DFT results

Calculations on GaInP2 (No. 156) with PET-OMat-S (machine-learned potential) yield a volume of the unit cell of 189.1 Å³, a number of formula units Z of 2 and a volume per atom of 23.64 Å³.